Calculations on tetragonal SrZnCl₄ (I4₁/a) with DFT (r2SCAN) yield a unit-cell volume (24 atoms) of 609.8 Å³.

Calculations on tetragonal NiRuRhPt (I4̄m2) with DFT (r2SCAN) yield a unit-cell volume of 106.2 Å³, a number of formula units Z of 2 and a volume per atom of 13.28 Å³.

Calculations on Ga2C4As2N2H16Se7 (C2/c) with r2SCAN+rVV10 yield a unit-cell volume (132 atoms) of 1886 Å³ and a volume per atom of 14.29 Å³.

Calculations on monoclinic W₂Re₂S₇Te (Pm) with HSE06+D3(BJ) yield a unit-cell volume of 206.7 Å³, a number of atoms in the cell of 12 and a volume per atom of 17.23 Å³.

With DFT (r2SCAN), we obtain for hexagonal InGa₂As₃ (P6₃mc) a unit-cell volume (12 atoms) of 295.9 Å³.

Calculations on monoclinic LaCN₂Cl (P2₁/m) with DFT-PBEsol yield a unit-cell volume of 155.1 Å³ and a number of atoms in the cell of 10.

Calculations on CoNiAu2Sn8 (I4/mmm) with DFT (r2SCAN) yield a unit-cell volume of 539.8 Å³, a number of atoms in the cell of 24 and a volume per atom of 22.49 Å³.

With DFT-PBEsol, we obtain for TiTaCo6 (P4/mmm) a unit-cell volume of 89.90 Å³ and a number of formula units Z of 1.